DFT results

Task: estimate the SG4 result for RhMnCaAsP (Imm2, #44).
Answer: cell volume 159.3 Å³ and number of atoms in the cell 10